First-principles data

Within r2SCAN+rVV10, monoclinic UBr2Cl2 in No. 12 is found to have a net moment of 0.00 μB/formula unit.
Within PBE, La$_2$TiCrCo$_{15}$ in R3m (remark: another spin order may be lower) is found to have a net moment of 16.40 μB per formula unit.